DFT results

monoclinic Li<sub>3</sub>TaO<sub>4</sub>(001) on a chalcopyrite MgGeAs<sub>2</sub>(001) substrate by r2SCAN+rVV10 => ideal work of separation 0.84 J/m2, minimum distance across the interface d<sub>min</sub> 2.02 Å, interfacial dipole -2.05 eV
ZnAl2SiN4 (I-42m), on the lattice of ZnAl2GeN4 by HSE06 (remark: without LO-TO splitting) => ω<sub>max</sub>(Γ) 787 1/cm